{"formula": "Au3 Nb1 Te4", "sg": "#215", "case": "temperature: 300, bands: hse06, doping: 19", "xc": "Boltzmann transport at a constant relaxation time (r2SCAN's bands fitted to HSE06's, with spin-orbit coupling)", "Seebeck coefficient at 300 K and an electron concentration of 10¹⁹ cm⁻³ in the constant relaxation time approximation [μV K⁻¹]": -532, "electron inertial (conductivity) effective mass at 300 K for n = 10¹⁹ cm⁻³ [mₑ]": 1.69, "electron Fermi-surface complexity factor (carrier density 10¹⁹ cm⁻³, T = 300 K)": 7.1, "peak thermoelectric power factor (PF) for electrons at 300 K with a constant relaxation time of 10 fs [μW/(cm K²)]": 32.9, "maximum n-type power factor along the best axis at 300 K (τ = 10 fs) [μW/(cm K²)]": 32.9, "ratio of the maximum n-type power factor along the best axis to the worst-axis power factor at the same carrier concentration and 300 K": 1.0}